DFT results

stannite Cu2ZnSiTe4 (I-42m), Cu on Zn's site by r²SCAN+rVV10 with HSE06 band edges -> (-/0) CTL above the VBM 0.04 eV, (-/0) CTL below the CBM 0.99 eV
CuNi9O10 (P-1), at 600 K by r²SCAN+U -> size of cubic forces relative to harmonic forces in per cent for classical thermal motion 25, four-phonon share of heat-carrying phonon scattering in per cent 15
La6MoO12 (No. 148), point defect Mo_i, under the most favorable growth conditions for the defect by r²SCAN with HSE06 band edges (remark: further charges may be stable) -> formation energy (charge +6, Fermi level at VBM) -11.97 eV, formation energy (charge +5, Fermi level at VBM) -10.16 eV, formation energy (charge +4, Fermi level at VBM) -8.14 eV, formation energy (charge +3, Fermi level at VBM) -5.61 eV, formation energy (charge +2, Fermi level at VBM) -2.95 eV
SrCaZnSb2 (No. 36) by r²SCAN+rVV10 and r²SCAN -> electron Fröhlich coupling constant 0.616, electron polaron binding energy Ep 12 meV, electron-polaron mass m_pol 0.32 m0, αh 0.640, Eb (hole polaron) 13 meV, hole effective mass including the polaron correction 0.39 m0
bcc W(110)/cubic CuCl(110) by r²SCAN+rVV10 (remark: this method failed a lab check: work of separation) -> interface separation energy 2.10 J/m^2
tetragonal TlS (No. 140) by DFT-HSE06 -> theoretical direct band gap 1.49 eV; vs observed: TlS (α-NaFeO2 type, R-3m): optical gap 1.0 eV (normal conditions, approximate, optical absorption)
ScMg12 (No. 139) by DFT-r2SCAN -> absorption cross section per unit volume of a small sphere in water from 400 to 700 nm 7.8 μm²/μm³, absorption cross section per unit volume of a small sphere in water from 700 to 1350 nm 2.5 μm²/μm³
Sc3Ir2PdSn3 (No. 189) by DFT-r2SCAN -> relative increase in electrical resistivity with temperature at 300 K 0.35 % per K, 77 K resistivity 8.6 micro-ohm cm, ρ_wire (8 nm, 300 K, best of three axes) 36 micro-ohm cm, current-weighted average electron MFP ⟨ℓ⟩ at 300 K 13 nm, Drude scattering time τ at 300 K 19 fs, Wiedemann–Franz electronic thermal conductivity at 300 K 15 W/m·K
K2UTiTe4 (P2/m) by DFT-HSE06 -> theoretical band gap 0.7 eV
PbS (No. 130) by DFT-HSE06 -> theoretical direct band gap 1.87 eV; vs observed: PbS (rocksalt, Fm-3m): smallest direct gap 0.41 eV (300 K, direct)
Sc2MgRu (No. 123) by DFT-r2SCAN -> lightness (L*) 77, CIE a* -2, b* value 8, C*ab 8
Nb4W3 (Cm) by DFT-r2SCAN -> nearest-neighbour W–W distance 2.75 Å, Nb–W nearest-neighbor distance 2.77 Å
Ta4FeC2 (No. 63) by DFT-r2SCAN -> tantalum 5d density of states at the Fermi energy per eV per tantalum atom 0.42, iron 3d density of states at the Fermi energy per eV per iron atom 0.86, carbon 2p density of states at the Fermi energy per eV per carbon atom 0.092
MnNi3 (I4/mmm), (100) surface, 7.0 Å film by MEAM (force field) (remark: not the ground state) -> surface energy per unit area 1.9 J/m^2
Sc2Y2GaN5 (No. 166), lattice parameters set to Sc2In2GaN5 values by AM05 -> theoretical min. direct gap 0.912 eV
Cs2MgGeTe2Se2 (No. 15) by HSE06+D3 -> magnetic moment per atom 0.0 μB/atom
ScPd6As (No. 123) by DFT-r2SCAN -> electric field gradient Vzz at Sc 0.61 ×10²¹ V/m², η of the EFG at Sc 0.00, magnitude of CQ(Sc) 3.26 MHz, position of the highest-frequency peak in the scandium NQR spectrum 0.698 MHz, electric field gradient Vzz at As 1.53 ×10²¹ V/m², η of the EFG at As 0.00
(100)-oriented Th2Pd2In surface (No. 127), top layer half a plane of In, then Pd by DFT-r2SCAN -> perpendicular relaxation of the outermost indium atoms away from the slab's central plane -0.21 Å
(001)-oriented C12H6KN4O2S surface (No. 11), top layer H, then H and C by r²SCAN+rVV10 -> surface energy per unit area 0.2 J/m^2
Ti3Mo2 (No. 166), +2% (0001) biaxial strain by r²SCAN-L -> volume 17 A^3/atom
Hf2Nb2In (No. 139), point defect Mg_In, site fraction 1/5 by DFT-PBEsol -> density of states within about 0.4 eV of the Fermi energy 0.878 states/eV per atom
Si5Sn (No. 65) by MACE-MPA-0 (machine-learned potential) (remark: doubtful: it relaxed to a cell whose proportions differ from the given one's by over 8%; without LO-TO splitting) -> ω_max(Γ) 318 cm^-1
NaLi2Fe3O6 (No. 12) by DFT-r2SCAN -> volume 10 A^3/atom
BaLaPd8B2 (P6/mmm) by DFT-r2SCAN -> interband ε2 at 3 eV 13, interband ε2 at 5 eV 6.0